When Ag2O2Pd (Immm) is calculated with LDA, the unit cell volume is 128.0 Å³ and the number of formula units Z is 2.
We ran optB86b-vdW on β-titanium and found that its unit cell volume (2 atoms) is 33.46 Å³ and its volume per atom is 16.73 Å³.
We ran r2SCAN on AuBa2Sn16 (R-3m) and found that its unit cell volume (hexagonal axes) is 4187 Å³, its number of formula units Z is 6 and its volume per atom is 36.73 Å³.
When LaMn4Si2 (Cmmm) is calculated with r2SCAN, the unit cell volume (Z = 2) is 248.6 Å³ and the volume per atom is 17.76 Å³.
When CsCl-type CoFe is calculated with MEAM (force field), the unit cell volume (2 atoms) is 23.36 Å³.
We ran PBEsol on Ge2Sb2SeTe4 (Cm) and found that its unit cell volume (18 atoms) is 523.7 Å³ and its volume per atom is 29.10 Å³.
When HfLaMnO5 (P2_1) is calculated with r2SCAN+U, the unit cell volume is 423.0 Å³ and the number of formula units Z is 4.
When dihafnium silicide (I4/mcm) is calculated with LDA, the unit cell volume is 213.0 Å³ and the number of atoms in the cell is 12.
When Hf2O10Ti3 (C2/m) is calculated with PBEsol, the unit cell volume is 293.5 Å³ and the number of atoms in the cell is 30.
When GeHfO8Si2 (Immm) is calculated with PET-OMat-S (machine-learned potential), the unit cell volume is 231.8 Å³, the number of atoms in the cell is 24 and the volume per atom is 9.658 Å³.
We ran r2SCAN on MoTa5W6 (Immm) and found that its unit cell volume (Z = 2) is 398.4 Å³ and its volume per atom is 16.60 Å³.
We ran r2SCAN+rVV10 on HNa7O4 (R3m) and found that its unit cell volume (hexagonal axes, Z = 3) is 492.1 Å³.